Simulation summary

KNbO3 in Amm2, +3.38% shear strain between [001] and [100]; vdW-DF3-opt2; energy relative to the unstrained cell 3.679 meV/atom; shear stress 2.795 GPa